Calculations on AlCu (P6/mmm) with EAM (force field) yield a unit cell volume of 88.80 Å³, a number of atoms in the cell of 6 and a volume per atom of 14.80 Å³.

With PET-OMat-S (machine-learned potential), we obtain for Hf2CN (C2/m) a unit cell volume (16 atoms) of 193.8 Å³.

With r²SCAN+rVV10, we obtain for Na$_{2}$ZnSnTe$_{4}$ (I$\bar{4}$) a unit cell volume of 555.3 Å³ and a number of formula units Z of 2.

Calculations on CsCl-type CaHg (Pm-3m) with SevenNet-0 (machine-learned potential) yield a unit cell volume (Z = 1) of 55.18 Å³.

Calculations on HfSSe (C2/m) with PBE+D3(BJ) yield a unit cell volume of 277.4 Å³ and a number of atoms in the cell of 12.

Calculations on Cu2 Ge1 S4 Zn1 (Ama2) with DFT (PBEsol) yield a unit cell volume of 582.7 Å³ and a number of formula units Z of 4.

Calculations on Na$_{6}$H$_{2}$Cl$_{3}$F (Cm) with SevenNet-l3i5 (machine-learned potential) yield a unit cell volume (24 atoms) of 452.9 Å³.

Calculations on GeSi$_{10}$C$_{3}$ (R3m) with rev-vdW-DF2 yield a unit cell volume (hexagonal axes) of 712.7 Å³, a number of formula units Z of 3 and a volume per atom of 16.97 Å³.

With r²SCAN+rVV10, we obtain for 2H-TaSe2 (P63/mmc) a unit cell volume (Z = 2) of 134.0 Å³.

With DFT (PBEsol), we obtain for CaCu5-type LaNi$_{5}$ a unit cell volume (6 atoms) of 82.02 Å³ and a volume per atom of 13.67 Å³.

With r²SCAN+rVV10, we obtain for NbVO5 (Pnma) a unit cell volume (Z = 4) of 458.6 Å³.

With r²SCAN+U, we obtain for Ca$_{2}$CrCl$_{6}$ (C2) a unit cell volume of 1286 Å³ and a number of formula units Z of 4.

With LDA+U, we obtain for GdOF (P4/nmm) a unit cell volume (6 atoms) of 70.27 Å³.

With DFT (r2SCAN), we obtain for Fe2Co3Pt2 (C2/m) a unit cell volume (Z = 2) of 178.8 Å³.

With DFT (PBEsol), we obtain for willemite-II Si$_{3}$N$_{4}$ a unit cell volume (28 atoms) of 269.2 Å³.

With MACE-MPA-0 (machine-learned potential), we obtain for Ca$_{3}$Bi$_{2}$Sb (P6$_{3}$/mcm) a unit cell volume (Z = 2) of 416.4 Å³.

Calculations on AgAlS$_{2}$ (Pmc2$_{1}$) with r²SCAN+rVV10 yield a unit cell volume of 167.8 Å³, a number of formula units Z of 2 and a volume per atom of 20.97 Å³.

With hybrid DFT (HSE06), we obtain for Zn$_{3}$(PO$_{4}$)$_{2}$ (C2) a unit cell volume of 347.6 Å³, a number of atoms in the cell of 26 and a volume per atom of 13.37 Å³.

With LAK, we obtain for CdHgSeTe (Pmm2) a unit cell volume of 137.2 Å³, a number of formula units Z of 1 and a volume per atom of 34.29 Å³.

Calculations on cubic BaMoO$_{3}$ with DFT (PBE) yield a unit cell volume (Z = 1) of 68.32 Å³.

With DFT (PBEsol), we obtain for MoPt3Co2 (P-6m2) a unit cell volume of 82.50 Å³ and a number of formula units Z of 1.

With r²SCAN+D3(BJ), we obtain for YTiCu (P4/nmm) a unit cell volume (Z = 2) of 118.7 Å³.

With SevenNet-l3i5 (machine-learned potential), we obtain for Li$_{5}$V$_{4}$O$_{8}$ (F$\bar{4}$3m) (remark: not the ground state) a unit cell volume of 630.3 Å³ and a number of formula units Z of 4.

Calculations on ScCo$_{3}$C (P6$_{3}$/mmc) with DFT (r2SCAN) yield a unit cell volume of 223.2 Å³ and a number of atoms in the cell of 20.

With r²SCAN+U, we obtain for BiNiCrO5 (P-1) a unit cell volume (16 atoms) of 208.5 Å³ and a volume per atom of 13.03 Å³.

With rVV10, we obtain for As$_{2}$OS$_{2}$ (P1) a unit cell volume (10 atoms) of 211.1 Å³.

With DFT (r2SCAN), we obtain for Zn (P6$_{3}$/mmc) a unit cell volume (4 atoms) of 58.68 Å³.

Calculations on L12 Zr$_{3}$Al with BEEF-vdW yield a unit cell volume of 84.24 Å³, a number of formula units Z of 1 and a volume per atom of 21.06 Å³.

With DFT (r2SCAN), we obtain for CsKPdAs2 (Cmcm) a unit cell volume of 608.8 Å³, a number of atoms in the cell of 20 and a volume per atom of 30.44 Å³.

Calculations on SiC$_{7}$ (P$\bar{4}$3m) with WC yield a unit cell volume of 55.56 Å³ and a number of formula units Z of 1.

With PET-OMAD-S (machine-learned potential), we obtain for MoO$_{3}$ (Pnna) a unit cell volume (Z = 4) of 218.5 Å³.

Calculations on rock-salt TiN (Fm-3m) with DFT (PBEsol) yield a unit cell volume (8 atoms) of 74.32 Å³ and a volume per atom of 9.290 Å³.